r²SCAN predicts that FeCo<sub>2</sub>Pt intermetallic (I4/mmm, #139) has an energy above the hull (EAH) of 99 meV per atom, a cohesive energy (E<sub>coh</sub>) of 5.06 eV per atom, a density of states at the Fermi level of 0.71 per eV per atom, a bare Sommerfeld coefficient of 6.68 mJ/(mol K²), a ρ<sub>calc</sub> of 12.32 g/cm3 and a formation energy per atom including spin-orbit coupling of -0.107 eV per atom.
r²SCAN predicts that titanium tungsten nitride (Ti<sub>7</sub>WN<sub>8</sub>) (Fm-3m, #225) has an energy above the hull (EAH) of 53 meV per atom, a cohesive energy (E<sub>coh</sub>) of 6.65 eV per atom, a density of states at the Fermi level of 0.41 per eV per atom, a bare Sommerfeld coefficient of 15.5 mJ/(mol K²), a ρ<sub>calc</sub> of 6.86 g/cm3 and a formation energy per atom including spin-orbit coupling of -1.703 eV per atom.
r²SCAN gives lanthanum scandium rhodium arsenide (La<sub>2</sub>ScRh<sub>3</sub>As<sub>4</sub>) (P-4m2, #115) an energy above the hull (EAH) of 105 meV per atom, a cohesive energy (E<sub>coh</sub>) of 5.13 eV per atom, a density of states at the Fermi level of 0.42 per eV per atom, a bare Sommerfeld coefficient of 9.9 mJ/(mol K²) and a ρ<sub>calc</sub> of 7.84 g/cm3.
r²SCAN gives ScCrRu2C (P4/mmm, No. 123) an energy above the hull (EAH) of 26 meV per atom, a cohesive energy (E<sub>coh</sub>) of 5.82 eV per atom, a density of states at the Fermi level of 0.19 per eV per atom, a bare Sommerfeld coefficient of 2.20 mJ/(mol K²) and a ρ<sub>calc</sub> of 7.74 g/cm3.